Computed values

At the PBEsol level, Al2Mo (Fmmm, #69) shows a cell volume V of 183.9 Å³ and a number of atoms in the cell of 12.

According to PBEsol, BeAg2HfTe3Se (P1) has a cell volume V of 220.3 Å³ and a number of formula units Z of 1.

According to LDA, CsF6LiZr (P312, #149) has a cell volume V (9 atoms) of 154.5 Å³.

At the PBE+D3 level, AlBN2 (P-6m2) shows a cell volume V (4 atoms) of 46.00 Å³.

According to r2SCAN, CsRbO2Cl (Cm) has a cell volume V of 293.6 Å³ and a number of formula units Z of 2.

At the r²SCAN+U level, FePd2O6 (P2) shows a cell volume V of 193.7 Å³ and a number of atoms in the cell of 18.

According to PBEsol, Cd3MgSeTe3 (R3m, #160) has a cell volume V (hexagonal axes) of 775.0 Å³ and a number of formula units Z of 3.

According to r2SCAN, AgGa5S4Se4 (P-42m, #111) has a cell volume V of 329.1 Å³, a number of formula units Z of 1 and a volume per atom of 23.51 Å³.

According to GFN1-xTB (tight binding), Mo2SSe3 (P-3m1) (remark: doubtful: it relaxed to a cell whose proportions differ from the given one's by over 8%) has a cell volume V (12 atoms) of 235.6 Å³.

At the PBEsol level, Al3AsIn2P4 (Imm2, #44) shows a cell volume V of 454.5 Å³ and a number of atoms in the cell of 20.

At the r²SCAN+U level, Nb3O10U (Fddd, #70) shows a cell volume V of 1520 Å³ and a number of atoms in the cell of 112.

According to PBE, LiNaNi2O4 (C2/m, #12) has a cell volume V of 152.1 Å³ and a number of formula units Z of 2.

At the r2SCAN level, VPd3 (Pm-3m) shows a cell volume V (Z = 1) of 58.28 Å³.

At the revTPSS level, Bi2ZnB2O7 (bismuth zinc oxyborate) (Pba2, #32) shows a cell volume V of 586.6 Å³ and a number of formula units Z of 4.

At the r2SCAN level, Nb3Si3Ti2 (P6_3/mcm, #193) shows a cell volume V of 249.6 Å³, a number of formula units Z of 2 and a volume per atom of 15.60 Å³.

At the PBEsol level, Ni2SeY2 (R-3m, #166) shows a cell volume V (hexagonal axes, 15 atoms) of 294.4 Å³.

At the HSE06 level, La2MgO4 (P4/nmm, #129) shows a cell volume V (14 atoms) of 199.4 Å³.

At the r2SCAN level, Sr2HfSnO6 (I4/m) shows a cell volume V of 269.0 Å³ and a number of formula units Z of 2.

According to r2SCAN, Ag7Cs3 (Cmmm, #65) has a cell volume V (20 atoms) of 606.0 Å³ and a volume per atom of 30.30 Å³.

At the r2SCAN level, TcO3 (technetium trioxide) (P6/mmm, #191) shows a cell volume V (Z = 3) of 171.2 Å³.

According to PBE, Ga4GePb4S12 (P-42_1c, #114) has a cell volume V of 1053 Å³ and a number of atoms in the cell of 42.

According to PET-MAD-S 1.6 (machine-learned potential), S4TiZr (R-3m, #166) has a cell volume V (hexagonal axes) of 325.8 Å³ and a number of formula units Z of 3.

According to RPBE, AuCuIn (P3m1) has a cell volume V of 56.72 Å³, a number of formula units Z of 1 and a volume per atom of 18.91 Å³.

According to r2SCAN, BiNb3Ti4 (P4/mmm, #123) has a cell volume V of 146.7 Å³, a number of formula units Z of 1 and a volume per atom of 18.34 Å³.

At the HSE03+SOC level, CaCuIrLa (P3m1, #156) shows a cell volume V (4 atoms) of 99.27 Å³.

At the r2SCAN level, Sr8Co3N8 (C2/m) shows a cell volume V of 714.0 Å³ and a number of formula units Z of 2.

According to AM05, AgF6LiPb (P312, #149) has a cell volume V of 132.3 Å³ and a number of formula units Z of 1.

According to GFN1-xTB (tight binding), CGe5Si2 (Cmm2, #35) has a cell volume V of 327.1 Å³, a number of atoms in the cell of 16 and a volume per atom of 20.44 Å³.

According to rev-vdW-DF2, CuZnSeBr (R3m) has a cell volume V (hexagonal axes, Z = 3) of 278.0 Å³.

At the PBEsol level, Al5Ru (Pmmm, #47) shows a cell volume V of 89.51 Å³ and a number of atoms in the cell of 6.

At the MACE-MPA-0 (machine-learned potential) level, rock-salt BaS (Fm-3m) shows a cell volume V (Z = 4) of 270.0 Å³.

According to HSE06, Pt3Rh (Pm-3m) has a cell volume V (4 atoms) of 58.80 Å³.